DFT results

At the r²SCAN level, MgAg₆Ga₈ in R3̄ shows a zz component of the Mg electric-field-gradient tensor in its principal axis system of 2.50 ×10²¹ V/m², a (Vxx − Vyy)/Vzz at the Mg site of 0.00, an absolute value of eQV_zz/h at the magnesium nucleus of 12.0 MHz, a highest nuclear quadrupole resonance frequency of magnesium of 3.61 MHz, a zz component of the Ag electric-field-gradient tensor in its principal axis system of -2.83 ×10²¹ V/m² and a (Vxx − Vyy)/Vzz at the Ag site of 0.90.

At the vdW-DF2 level, a (11-20) film of PtFeO2 (about 8 Å thick (on the ordered crystal's own axes), with Co for the outermost Fe) shows a density of states within about 0.2 eV of the Fermi energy of 0.853 states/eV per atom, a near-EF spin polarization of -30.31 % and a largest local spin magnetic moment μ_spin of 1.885 μ_B.